Computed values

Within r2SCAN meta-GGA, Al1 Mo1 Ta1 Ti1 (P4mm, tetragonal) is found to have a unit cell volume (Z = 1) of 65.48 Å³. As3 Ba1 Mg2 Sb1 Sr3 (Cm, monoclinic) was studied in r2SCAN meta-GGA, where its conventional cell volume (20 atoms) equals 627.0 Å³ and its volume per atom equals 31.35 Å³. Within DFT (PBEsol), monoclinic Ba2BiSbO6 is found to have a unit cell volume of 311.0 Å³ and a number of atoms in the cell of 20. H8 K2 Si1 Zn1 (P3m1, trigonal) was studied in r2SCAN+D3(BJ), where its unit-cell volume (12 atoms) equals 205.3 Å³. Fe1 O4 Rb1 Si1 (Cm, monoclinic) was studied in r2SCAN+U, where its unit cell volume (14 atoms) equals 238.3 Å³. Within HSEsol, CuInTe2 (I-42d) is found to have a unit cell volume (16 atoms) of 470.9 Å³. Co1 Er5 Sn3 (P6_3/mcm, hexagonal) was studied in DFT (PBE), where its cell volume V (18 atoms) equals 457.0 Å³. Within PET-OMat-S (machine-learned potential), Cu1 Ga1 N1 Sr1 (P4/nmm, tetragonal) is found to have a unit-cell volume of 141.2 Å³, a number of formula units Z of 2 and a volume per atom of 17.65 Å³. marcasite-type RuSb2 was studied in DFT (PBE), where its volume of the unit cell (6 atoms) equals 130.8 Å³. Within SevenNet-0 (machine-learned potential), Al1 N3 Sc2 (I4/mmm, tetragonal) is found to have a unit cell volume of 126.8 Å³, a number of formula units Z of 2 and a volume per atom of 10.57 Å³. rock-salt TiC was studied in r2SCAN meta-GGA, where its volume of the unit cell (Z = 4) equals 81.25 Å³ and its volume per atom equals 10.16 Å³. Cr1 Fe1 O6 V1 (P4_2nm, tetragonal) was studied in PBE+U, where its conventional cell volume equals 184.1 Å³, its number of formula units Z equals 2 and its volume per atom equals 10.23 Å³.